Simulation summary

BaPd5Sb3 [Cmcm, #63] by DFT (r2SCAN) → average volume per atom 21.7 Å³ per atom
ZrVTe4 [P2/m] by r2SCAN+rVV10 → E_exfol 23.0 meV/Å^2, exfoliation energy 98 meV atom⁻¹, monolayer density of states at the Fermi level 0.36 per eV per atom, monolayer WF 5.22 eV, net moment μ_net of the free-standing layer 1.48 μB per formula unit
ScGaS3 [Cmc2_1, #36] by AMSET without the carriers' screening of phonons (r2SCAN's bands fitted to HSE06's, with spin-orbit coupling) → AMSET-calculated electron mobility μe at 900 K 6 cm² V⁻¹ s⁻¹, peak n-type thermoelectric power factor S²σ at 900 K from AMSET 9.1 μW/(cm K²), AMSET thermopower at n = 10¹⁹ cm⁻³ and T = 900 K -475 uV/K, maximum n-type thermoelectric figure of merit at 900 K for an assumed κL 0.56, AMSET electron mobility along the second-best axis at 900 K 3 cm² V⁻¹ s⁻¹, electron POP scattering rate at 900 K (undoped crystal) 341.9 per ps
CaPdIn2 [Cmcm, #63] by DFT (r2SCAN) → mean atoms-in-molecules (AIM) basin volume for Ca 14.6 Å^3, mean atoms-in-molecules (AIM) basin volume for Pd 24.6 Å^3, mean atoms-in-molecules (AIM) basin volume for In 25.9 Å^3
BaPdAl3 [Cmcm, #63] by DFT (r2SCAN) → free-carrier plasma energy without interband screening 3.66 eV, minimum unscreened ħω_p over polarizations 3.38 eV, lowest plasmon energy ħω_pl 11.51 eV, −Re(ε)/Im(ε) at a wavelength of 633 nm 0.34, absorptance averaged over the solar spectrum in the opaque limit 39 %, visible transmittance T_vis at a film thickness of 10 nm 34 %
Ba(OCN)I [Pnma, #62] by DFT (r2SCAN) → RMS atomic displacement (O, a axis, 298 K) 0.140 angstrom, rms displacement of O along the b axis at 298 K 0.173 angstrom, rms displacement of O along c at 298 K 0.123 angstrom, RMS atomic displacement (N, a axis, 298 K) 0.159 angstrom, rms displacement of N along the b axis at 298 K 0.137 angstrom, rms displacement of N along c at 298 K 0.121 angstrom
In(110) (I4/mmm)/SiC(110) (F-43m) contact by r2SCAN+rVV10 with HSE06 band edges (remark: this method failed a lab check: a barrier's change between two metals on one substrate) → Schottky barrier height for electrons 0.61 eV, Schottky barrier height for holes 1.61 eV; vs lab value: In on SiC (6H): Schottky barrier for electrons = 0.84 eV (300 K, n-type, I-V)
Sc3RuIr2 [P-3m1], 193Ir Mössbauer spectrum by DFT (r2SCAN) → mean IS (vs. metallic Ir) 1.25 mm/s
HfTi2Mo9 [Immm, #71] by hybrid DFT (HSE06) → mean density of states in a window of roughly ±0.4 eV centred on EF 0.511 states/eV per atom, mixing enthalpy with respect to Immm TiMo3 and Immm HfMo3 5.755 meV atom⁻¹
BiSeO [I4/mmm, #139] by DFT-PBEsol (remark: without LO-TO splitting) → top zone-centre optical mode 390 cm-1
FrTlO [C2/m, #12] by r2SCAN+rVV10 → energy above the convex hull 0.0 meV atom⁻¹, density 8.55 g/cm^3, energy of formation including the spin-orbit interaction -1.059 eV atom⁻¹
non-crystalline SiO2-Al2O3-MgO (molar ratio 83.1:9.3:7.7) by hybrid DFT (HSE06) (remark: a learned potential made the glass) → calculated Eg including tail states 5.728 eV
MgCd3S4 [P-43m], -2.4% biaxial strain in the (001) plane by PET-OMat-S (machine-learned potential) → strain energy 4.883 meV atom⁻¹, mean in-plane normal stress in the tension-positive convention -1.287 GPa
W2O3(PO4)2 [Pnma, #62], at a temperature of 600 K by DFT (r2SCAN) → ω at 50% κph accumulation (100 nm grains) 74 cm-1, ω at 90% κph accumulation (100 nm grains) 394 cm-1
Sn5SSe3Te [R3m, #160] by hybrid DFT (HSE06) → calculated E_gap 0.33 eV
MgZn3S4 [I-42m], Zn vacancy, site 4d at 0 0.5 0.25, in the growth that favours it most by r2SCAN with HSE06 band edges → formation energy at the VBM for charge state -2 5.11 eV
Rb6Al3H4F11 [P4/mmm, #123] by DFT (r2SCAN) → self-trapping energy EST of a hole 0.78 eV, energy of the self-trapped hole level above the valence band maximum 2.36 eV
B3P2As [P3m1], (11-20) surface, 8.1 Å film by WC → VBM depth below vacuum 5.37 eV
RhAg3Pd2 [P4/mmm, #123] by r2SCAN-L → mean density of states in a window of roughly ±0.2 eV centred on EF 0.747 states/eV per atom, spin polarization P close to the Fermi level -40.14 %, maximum spin magnetic moment on a single atom 0.809 μB
pyrite-type ZnS2 by HSEsol → calculated E_gap 2.42 eV; vs lab value: band gap = 2.7 eV
ZrAgAu6 [C2/m] by DFT (r2SCAN) → average volume per atom 17.9 Å³ per atom
Ni2FeTe3 [P21/m] by r2SCAN+rVV10 → formation energy per atom -0.15 eV atom⁻¹
AgTeF5 [Pnma] by r2SCAN+rVV10 → formation energy per atom -1.99 eV atom⁻¹
NaC4 [Immm, #71] by optB86b-vdW → formation energy per atom 0.03 eV atom⁻¹
NbMo2 [I4/mmm, #139] by DFT (r2SCAN) → formation energy per atom -0.11 eV atom⁻¹
BiGaTe [Pm, #6], at a temperature of 600 K by r2SCAN+rVV10 → ω at 50% κph accumulation (100 nm grains) 35 cm-1, ω at 90% κph accumulation (100 nm grains) 79 cm-1
Ca2ZnRhO6 [P2_1/c, #14] by DFT (r2SCAN) → mean atoms-in-molecules (AIM) basin volume for Ca 11.2 Å^3, mean atoms-in-molecules (AIM) basin volume for Zn 8.3 Å^3, mean atoms-in-molecules (AIM) basin volume for Rh 9.6 Å^3, mean atoms-in-molecules (AIM) basin volume for O 12.3 Å^3
W2Mn3Fe [R-3m, #166] by DFT (r2SCAN) → electric field gradient Vzz at W -1.96 ×10²¹ V/m², asymmetry parameter of the electric field gradient at W 0.67, electric field gradient Vzz at Mn -1.09 ×10²¹ V/m², asymmetry parameter of the electric field gradient at Mn 0.33, unsigned quadrupole coupling constant (QCC) of Mn 8.73 MHz, maximum manganese nuclear quadrupole resonance (NQR) frequency 2.57 MHz
ZnInAsSe [R3m], at 300 K by r2SCAN+rVV10 → cubic anharmonic force as a percentage of the harmonic force at classical thermal displacements 20, percentage contribution of four-phonon processes to the scattering of heat-carrying phonons 16, percentage of κ_lat carried by phonon coherences 1
Ba2Ca2BiAsO [I4mm, #107] by r2SCAN + spin-orbit coupling (remark: The undoped crystal's own electrons and holes change the coefficient by 10 μV/K or more up to 10¹⁹ per cm³ at 600 K and up to 10¹⁹ at 900 K, and the second set's often at heavier doping and lower temperature too. Those values hang on the gap, and on giving electrons and holes the same relaxation time. r2SCAN usually makes a gap too narrow. HSE06 gives these bands a gap of 0.39 eV) → intrinsic σ/τ along the a axis at 300 K 0.017 ×10¹⁸ per Ω m s, intrinsic σ/τ along the a axis at 600 K 0.44 ×10¹⁸ per Ω m s, intrinsic σ/τ along the a axis at 900 K 1.6 ×10¹⁸ per Ω m s, relaxation-time-normalized electrical conductivity of the undoped crystal parallel to the c axis at 300 K 0.0012 ×10¹⁸ per Ω m s, relaxation-time-normalized electrical conductivity of the undoped crystal parallel to the c axis at 600 K 0.029 ×10¹⁸ per Ω m s, relaxation-time-normalized electrical conductivity of the undoped crystal parallel to the c axis at 900 K 0.090 ×10¹⁸ per Ω m s
Ta4Nb3Pd [P4/mmm] by DFT (r2SCAN) → bulk modulus B 197 GPa
GeAsSe(001) (Pnna) with a MgTi2O5(110) (Cmcm) overlayer by r2SCAN+rVV10 → work per unit area to separate the interface into two free surfaces 0.38 J/m², closest atomic contact across the interface 2.89 angstrom, interfacial dipole 0.18 eV